DFT results

| crystal | symmetry | method | result |
|---|---|---|---|
| Cr3GeC | Cmcm, orthorhombic | r²SCAN | heat of formation -0.04 eV atom⁻¹ |
| YThV2Si2 | P4mm | r²SCAN | ρ 6.65 g/cm³; cohesive energy 5.35 eV atom⁻¹; electronic DOS g(E_F) 0.456 per eV per atom |